Calculations on BiRhSe [P213] with DFT-r2SCAN yield a mean on site force constant (Bi) of 169 N/m, a mean on site force constant (Rh) of 189 N/m and a mean on site force constant (Se) of 145 N/m. With r2SCAN+rVV10, we obtain for a-Ge0.37Te0.3S0.19Se0.14 (remark: a learned potential made the glass) a mean Born charge (Ge) of 2.23 e, a mean Born charge (S) of -1.86 e, a mean Born charge (Se) of -1.54 e and a mean Born charge (Te) of -0.89 e. Calculations on Y3MgN [R-3c] with DFT-r2SCAN yield a nearest neighbours (Y–N) of 2.44 Å and a nearest neighbours (Y–Mg) of 3.30 Å. Calculations on PbF4(001) (I4/mmm)/SnF3(100) (Fm-3m) with r2SCAN+rVV10 with HSE06 band edges yield a valence offset (film less substrate) of -2.84 eV and a conduction offset (film less substrate) of -3.05 eV. Calculations on SrBi2Ta2O9(100) (Cmc21) grown on VFeSb(100) (F-43m) with r2SCAN+rVV10 yield a work of separation of 2.15 J/m², a shortest distance across of 1.73 Å and an interface dipole of 1.57 eV. Calculations on BaCdSbF [P4/nmm] with r2SCAN+rVV10 yield a rms displacement along one axis at 298 K (Ba) of 0.108 Å, a rms displacement along one axis at 298 K (Cd) of 0.122 Å, a rms displacement along one axis at 298 K (Sb) of 0.109 Å and a rms displacement along one axis at 298 K (F) of 0.119 Å. With r2SCAN+SOC, we obtain for C14H22N8O12 [P-1] a r2SCAN gap with the coupling of 3.01 eV. With DFT-r2SCAN, we obtain for Mg8Sn2Si [C2/m] a states at the Fermi level per eV per atom of its element (Sn 5s) of 0.040, a states at the Fermi level per eV per atom of its element (Sn 5p) of 0.30 and a states at the Fermi level per eV per atom of its element (Si 3p) of 0.22.